Computed values

Calculations on ZrNiSrS₃ (Cmcm) with r2SCAN meta-GGA yield a volume of the conventional unit cell of 465.8 Å³ and a number of atoms in the cell of 24.
Calculations on 2H-NbS₂ with rev-vdW-DF2 yield a volume of the conventional unit cell of 115.9 Å³ and a number of atoms in the cell of 6.
Calculations on AlCdPS (R3m) with MACE-MPA-0+D3(BJ) (machine-learned potential) yield a volume of the conventional unit cell (hexagonal axes) of 268.6 Å³, a number of atoms in the cell of 12 and a volume per atom of 22.39 Å³.
With r²SCAN+U+rVV10, we obtain for MnCO₃ (P2/c) a volume of the conventional unit cell (Z = 2) of 105.9 Å³.
With DFT-LDA, we obtain for MoTa₂Si₂ (P4/mbm) a volume of the conventional unit cell of 147.4 Å³ and a number of formula units Z of 2.
Calculations on Ni₃Na₂O₇ (P1̄) with r²SCAN+U yield a volume of the conventional unit cell (Z = 2) of 257.5 Å³.
With MACE-MPA-0 (machine-learned potential), we obtain for ordered Ba₀.₅Sr₀.₅TiO₃ (Amm2) a volume of the conventional unit cell (20 atoms) of 257.6 Å³ and a volume per atom of 12.88 Å³.
With r²SCAN+rVV10, we obtain for AlGa₂LiAs₂Te₂ (Pmc2₁) a volume of the conventional unit cell (Z = 2) of 410.9 Å³.
Calculations on Cd₃Mg (P6̄m2) with DFT (PBE) yield a volume of the conventional unit cell of 89.58 Å³ and a number of formula units Z of 1.
With PET-MAD-S 1.6 (machine-learned potential), we obtain for AuTi₅ (C2/m) (remark: doubtful: it relaxed to a cell whose proportions differ from the given one's by over 8%) a volume of the conventional unit cell (Z = 2) of 203.5 Å³.
With r²SCAN+rVV10, we obtain for La₂AgRbSe₄ (R3̄m) a volume of the conventional unit cell (hexagonal axes, 24 atoms) of 709.0 Å³ and a volume per atom of 29.54 Å³.
With revPBE, we obtain for B20 CoSi a volume of the conventional unit cell of 88.16 Å³, a number of formula units Z of 4 and a volume per atom of 11.02 Å³.
Calculations on Fe₂Os₄La₄O₁₉ (I222) with PBE+U yield a volume of the conventional unit cell (58 atoms) of 748.8 Å³ and a volume per atom of 12.91 Å³.
With r²SCAN+rVV10, we obtain for LiAuGa2Te4 (I-4) a volume of the conventional unit cell (Z = 2) of 469.1 Å³.
Calculations on CrMn₂Se₃ (P6₃/mcm) with r2SCAN meta-GGA yield a volume of the conventional unit cell (Z = 2) of 233.5 Å³ and a volume per atom of 19.46 Å³.
With r2SCAN meta-GGA, we obtain for Ba2PdO4 (I4/mmm) a volume of the conventional unit cell of 218.0 Å³ and a number of atoms in the cell of 14.
With AM05, we obtain for SnCdTl₂Se₄ (I4̄2m) a volume of the conventional unit cell of 447.2 Å³ and a number of atoms in the cell of 16.
Calculations on Eu₂SrCl₆ (P3̄) with r2SCAN meta-GGA yield a volume of the conventional unit cell of 232.6 Å³, a number of atoms in the cell of 9 and a volume per atom of 25.84 Å³.
With r2SCAN meta-GGA, we obtain for Mn₂SeS (R3m) a volume of the conventional unit cell (hexagonal axes) of 275.9 Å³ and a number of formula units Z of 3.
Calculations on ordered InBr₀.₅I₀.₅ (Cm) with DFT-LDA yield a volume of the conventional unit cell of 743.3 Å³, a number of atoms in the cell of 24 and a volume per atom of 30.97 Å³.
With r2SCAN meta-GGA, we obtain for PtNi₃La₄ (Pmm2) a volume of the conventional unit cell of 187.4 Å³, a number of atoms in the cell of 8 and a volume per atom of 23.43 Å³.
With r2SCAN meta-GGA, we obtain for Ca₂Si (P6̄2m) a volume of the conventional unit cell of 249.8 Å³, a number of formula units Z of 3 and a volume per atom of 27.75 Å³.
With DFT (PBE), we obtain for ZrHfSi₄ (F222) a volume of the conventional unit cell of 394.3 Å³ and a number of formula units Z of 4.
With r2SCAN meta-GGA, we obtain for Sc2SnTeSe4 (P1) a volume of the conventional unit cell of 257.5 Å³, a number of atoms in the cell of 8 and a volume per atom of 32.19 Å³.
With r2SCAN meta-GGA, we obtain for Pt₄CaGe₂ (P4₂/mnm) a volume of the conventional unit cell (14 atoms) of 241.6 Å³.
With r2SCAN meta-GGA, we obtain for TiO₂ (Fd3̄m) a volume of the conventional unit cell of 586.0 Å³, a number of formula units Z of 8 and a volume per atom of 24.42 Å³.
With HSE06 hybrid DFT, we obtain for SnGa₄Sb₂Te (I4̄2m) a volume of the conventional unit cell (16 atoms) of 471.5 Å³ and a volume per atom of 29.47 Å³.
With MACE-MPA-0+D3(BJ) (machine-learned potential), we obtain for AlInScN₃ (P3m1) a volume of the conventional unit cell (Z = 1) of 64.35 Å³.
Calculations on Ni₃Y₂B₆ (Cmmm) with DFT (PBE) yield a volume of the conventional unit cell of 232.8 Å³, a number of atoms in the cell of 22 and a volume per atom of 10.58 Å³.
Calculations on ScPdGa (P-62m) with DFT (PBEsol) yield a volume of the conventional unit cell of 150.8 Å³ and a number of formula units Z of 3.
Calculations on PtTiSi₂ (Cmcm) with SevenNet-0 (machine-learned potential) (remark: doubtful: it relaxed to a cell whose proportions differ from the given one's by over 8%) yield a volume of the conventional unit cell (16 atoms) of 254.8 Å³.
With r2SCAN meta-GGA, we obtain for Be15InSi16As32 (I-4) a volume of the conventional unit cell (128 atoms) of 2461 Å³ and a volume per atom of 19.23 Å³.